Simulation summary

According to HSE06 with independent particles, ZnCd3Se4 (space group P-43m) has an electronic contribution to the relative permittivity from HSE06 bands at the independent-particle level of 5.80 and a linear absorption coefficient at a wavelength of 193 nm from HSE06 hybrid-functional bands of 129.30 per μm.
At the r2SCAN+U level, Ni2MgO3 (space group Immm) shows a shear modulus of 117 GPa, an E-modulus of 294 GPa, a ν of 0.25, a mass density of 5.72 g/cm^3, a bulk modulus −V(∂P/∂V) of 197 GPa and a Ranganathan–Ostoja-Starzewski anisotropy index of 0.03.